Calculated properties

We ran r²SCAN on LaAuZn3 (space group Cmcm) and found that its plasma frequency is 3.89 eV, its rms Fermi velocity is 3.69 ×10⁵ m/s, its resistivity times mean free path is 13.9 ×10⁻¹⁶ Ω m², its lowest plasma frequency is 3.49 eV, its highest plasma frequency is 4.33 eV and its resistivity times mean free path along best axis is 11.1 ×10⁻¹⁶ Ω m². We ran r²SCAN on Sc4FeAu3 (space group P4/mmm) and found that its plasma frequency is 5.02 eV, its rms Fermi velocity is 4.67 ×10⁵ m/s, its resistivity times mean free path is 10.4 ×10⁻¹⁶ Ω m², its lowest plasma frequency is 4.03 eV, its highest plasma frequency is 5.44 eV and its resistivity times mean free path along best axis is 8.68 ×10⁻¹⁶ Ω m². We ran r²SCAN on monoclinic AgCu3Se2 (space group C2/m, #12) and found that its plasma frequency is 0.73 eV, its rms Fermi velocity is 3.45 ×10⁵ m/s, its resistivity times mean free path is 389 ×10⁻¹⁶ Ω m², its lowest plasma frequency is 0.50 eV, its highest plasma frequency is 0.91 eV and its resistivity times mean free path along best axis is 229 ×10⁻¹⁶ Ω m². When CaTiVIr2 (space group I-4m2) is calculated with r²SCAN, the plasma frequency is 3.24 eV, the rms Fermi velocity is 3.21 ×10⁵ m/s, the resistivity times mean free path is 16.1 ×10⁻¹⁶ Ω m², the lowest plasma frequency is 3.21 eV, the highest plasma frequency is 3.26 eV and the resistivity times mean free path along best axis is 15.6 ×10⁻¹⁶ Ω m².